Q: What does r2SCAN meta-GGA give for VFePd6 (P4/mmm) (remark: metallic, and in good metals electrons carry most of the heat)?
A: The bulk over shear modulus is 2.39, the longitudinal sound speed is 5.21 km/s, the transverse sound speed is 2.70 km/s, the mean sound speed is 3.02 km/s, the Debye temperature is 369 K and the minimum lattice thermal conductivity is 1.0 W/(m K).

Task: estimate the r2SCAN meta-GGA result for LaNi4Au (P-6m2) (remark: metallic, and in good metals electrons carry most of the heat).
Answer: bulk over shear modulus 2.71, longitudinal sound speed 4.53 km/s, transverse sound speed 2.25 km/s, mean sound speed 2.53 km/s, Debye temperature 302 K and minimum lattice thermal conductivity 0.81 W/(m K)

Task: estimate the r2SCAN meta-GGA result for Ba3In2Sn2 (Immm) (remark: metallic, and in good metals electrons carry most of the heat).
Answer: bulk over shear modulus 1.58, longitudinal sound speed 3.28 km/s, transverse sound speed 1.92 km/s, mean sound speed 2.13 km/s, Debye temperature 188 K and minimum lattice thermal conductivity 0.35 W/(m K)

Task: estimate the r2SCAN meta-GGA result for Hf2Fe9Al8 (R-3m) (remark: metallic, and in good metals electrons carry most of the heat).
Answer: bulk over shear modulus 1.31, longitudinal sound speed 6.12 km/s, transverse sound speed 3.77 km/s, mean sound speed 4.15 km/s, Debye temperature 515 K and minimum lattice thermal conductivity 1.3 W/(m K)

Task: estimate the r2SCAN meta-GGA result for Sc3Cu2Ge4 (C2/m) (remark: metallic, and in good metals electrons carry most of the heat).
Answer: bulk over shear modulus 1.85, longitudinal sound speed 5.47 km/s, transverse sound speed 3.07 km/s, mean sound speed 3.41 km/s, Debye temperature 395 K and minimum lattice thermal conductivity 0.98 W/(m K)

Q: What does r2SCAN+rVV10 give for CaLa2Bi9 (P4/mmm) (remark: metallic, and in good metals electrons carry most of the heat)?
A: The bulk over shear modulus is 4.02, the longitudinal sound speed is 2.74 km/s, the transverse sound speed is 1.18 km/s, the mean sound speed is 1.34 km/s, the Debye temperature is 127 K and the minimum lattice thermal conductivity is 0.29 W/(m K).

Q: What does r2SCAN+rVV10 give for TbScSb (P4/nmm) (remark: metallic, and in good metals electrons carry most of the heat)?
A: The bulk over shear modulus is 1.62, the longitudinal sound speed is 4.44 km/s, the transverse sound speed is 2.59 km/s, the mean sound speed is 2.87 km/s, the Debye temperature is 290 K and the minimum lattice thermal conductivity is 0.62 W/(m K).

Task: estimate the r2SCAN meta-GGA result for Pd6Au5Al (Immm) (remark: metallic, and in good metals electrons carry most of the heat).
Answer: bulk over shear modulus 4.91, longitudinal sound speed 3.82 km/s, transverse sound speed 1.53 km/s, mean sound speed 1.73 km/s, Debye temperature 205 K and minimum lattice thermal conductivity 0.60 W/(m K)

Q: What does r2SCAN meta-GGA give for FeRh4CuIn2 (P4/mmm) (remark: metallic, and in good metals electrons carry most of the heat)?
A: The bulk over shear modulus is 2.61, the longitudinal sound speed is 5.17 km/s, the transverse sound speed is 2.60 km/s, the mean sound speed is 2.92 km/s, the Debye temperature is 354 K and the minimum lattice thermal conductivity is 0.96 W/(m K).

Task: estimate the r2SCAN meta-GGA result for Ba2LaAsO6 (Fm-3m).
Answer: bulk over shear modulus 2.15, longitudinal sound speed 5.89 km/s, transverse sound speed 3.16 km/s, mean sound speed 3.53 km/s, Debye temperature 427 K and minimum lattice thermal conductivity 1.1 W/(m K)

Q: What does r2SCAN meta-GGA give for ScZrPt6 (P4/mmm) (remark: metallic, and in good metals electrons carry most of the heat)?
A: The bulk over shear modulus is 2.24, the longitudinal sound speed is 4.65 km/s, the transverse sound speed is 2.46 km/s, the mean sound speed is 2.75 km/s, the Debye temperature is 325 K and the minimum lattice thermal conductivity is 0.84 W/(m K).

Q: What does r2SCAN meta-GGA give for Ba2NiRh2 (Immm) (remark: metallic, and in good metals electrons carry most of the heat)?
A: The bulk over shear modulus is 3.19, the longitudinal sound speed is 3.43 km/s, the transverse sound speed is 1.61 km/s, the mean sound speed is 1.82 km/s, the Debye temperature is 189 K and the minimum lattice thermal conductivity is 0.45 W/(m K).